First-principles data

DFT (LDA) predicts that Hg1 Pd3 in I4/mmm has a volume of the conventional unit cell of 122.9 Å³, a number of formula units Z of 2 and a volume per atom of 15.36 Å³.